[PBEsol] tetragonal SrInAlS₄ (space group P4/nbm): unit cell volume (Z = 2) = 344.3 Å³
[r2SCAN-L] rhombohedral Pd₃Mg (space group R3̄m): unit cell volume (hexagonal axes) = 185.9 Å³, number of atoms in the cell = 12
[r²SCAN] monoclinic TaNb₃Pt (space group Cm): unit cell volume (Z = 2) = 172.6 Å³
[PET-OMAD-S (machine-learned potential)] tetragonal InGa₂Al₂As₅ (space group I4̄m2): unit cell volume (20 atoms) = 477.0 Å³
[r2SCAN+rVV10] AuSb15Si16Te48 (space group P1): unit cell volume = 2575 Å³, number of atoms in the cell = 80
[r²SCAN] monoclinic La₂C₂N₄O (space group C2/c): unit cell volume = 499.3 Å³, number of formula units Z = 4, volume per atom = 13.87 Å³
[r²SCAN] monoclinic PbSn₂HgSe₄ (space group P2/m): unit cell volume (Z = 1) = 215.3 Å³, volume per atom = 26.91 Å³
[PBE+U] TlMnTiF7 (space group Cmcm): unit cell volume = 586.4 Å³, number of atoms in the cell = 40
[optB88-vdW] orthorhombic Cd₂MgSeTe₂ (space group Imm2): unit cell volume = 393.2 Å³, number of formula units Z = 2
[r²SCAN] Y2Ir4CuGa3 (space group P-4m2): unit cell volume = 175.4 Å³, number of atoms in the cell = 10
[r²SCAN] hexagonal RbGdPt₆Be₂ (space group P6/mmm): unit cell volume (Z = 1) = 210.2 Å³
[PBE] trigonal Ga₃AsSb₂ (space group P3m1): unit cell volume (Z = 1) = 167.6 Å³, volume per atom = 27.93 Å³
[optB86b-vdW] cubic Cs₂TlAgBr₆ (space group Fm3̄m): unit cell volume (Z = 4) = 1368 Å³
[r²SCAN] rhombohedral Cu₃NbSeTe₃ (space group R3m): unit cell volume (hexagonal axes, 24 atoms) = 614.3 Å³
[r²SCAN] tetragonal RbAuN₄ (space group I4/mmm): unit cell volume (12 atoms) = 326.9 Å³
[r²SCAN] tetragonal Cu₃AsS₄ (space group I4̄2m): unit cell volume = 289.9 Å³, number of formula units Z = 2
[MACE-MPA-0 (machine-learned potential)] monoclinic Co₂Pt₂Cu₃ (space group C2/m): unit cell volume (Z = 2) = 182.3 Å³
[mBEEF] cubic VNi₃Se₄ (space group P4̄3m): unit cell volume = 159.7 Å³, number of formula units Z = 1
[HSE06] cubic HfAuIn (space group F4̄3m): unit cell volume (12 atoms) = 266.4 Å³
[r²SCAN] orthorhombic CaAuTl (space group Pnma): unit cell volume = 296.9 Å³, number of atoms in the cell = 12, volume per atom = 24.74 Å³
[LDA] cubic MgZnNa₂F₆ (space group Fm3̄m): unit cell volume = 464.1 Å³, number of formula units Z = 4, volume per atom = 11.60 Å³
[r²SCAN] monoclinic ThZrTiO₆ (space group Cm): unit cell volume = 248.8 Å³, number of atoms in the cell = 18
[PBEsol] Na5Li3Te4 (space group P-43m): unit cell volume = 342.5 Å³, number of formula units Z = 1
[PET-OMAD-S (machine-learned potential)] AuAsS (space group Pnma): unit cell volume = 268.9 Å³, number of formula units Z = 4
[SOGGA] NiN (space group F-43m): unit cell volume = 76.93 Å³, number of atoms in the cell = 8, volume per atom = 9.617 Å³
[MACE-MPA-0 (machine-learned potential)] tetragonal Sc₄SiPS₂ (space group I4̄m2): unit cell volume = 297.7 Å³, number of formula units Z = 2
[r2SCAN+rVV10] rhombohedral BaLa₂SnO₆ (space group R3): unit cell volume (hexagonal axes, Z = 3) = 500.0 Å³
[LDA] trigonal SrNiSeO₆ (space group P312): unit cell volume = 106.2 Å³, number of atoms in the cell = 9
[r²SCAN] CaLa2Co2 (space group P2/m): unit cell volume = 136.2 Å³, number of formula units Z = 1, volume per atom = 27.23 Å³
[PET-OMat-S (machine-learned potential)] tetragonal Ba₅AgZn₄ (space group P4/mmm): unit cell volume (10 atoms) = 351.2 Å³
[PBEsol] HfRhAs (space group P-62m): unit cell volume (9 atoms) = 143.7 Å³, volume per atom = 15.96 Å³
[PBEsol] cubic lanthanum zinc titanate (space group Fm3̄m): unit cell volume (40 atoms) = 478.5 Å³